Simulation summary

| compound | space group | method | remark | result |
|---|---|---|---|---|
| LiSbTe3O12 | P2, monoclinic | r2SCAN | - | distance between the nearest tellurium and oxygen atoms 1.89 Å; distance between the nearest lithium and oxygen atoms 1.96 Å; distance between the nearest antimony and oxygen atoms 1.99 Å |
| Ru3Ta on amorphous SiO2 | - | r2SCAN | a learned potential made the glass | eWF 4.343 eV; electrode work function (WF) after interface cleavage 4.327 eV; work of separation with slabs frozen at the interface geometry 1.329 J/m2 |